{"compound": "zircon-type thulium orthophosphate", "method": "DFT (r2SCAN)", "ΔE to next CB [eV]": 0.30, "valence-band hole effective mass [m_0]": 2.9, "DOS effective mass m*_DOS (holes) [m_0]": 4.0, "hole effective density of states (Nv) at 300 K [cm⁻³]": 2e+20}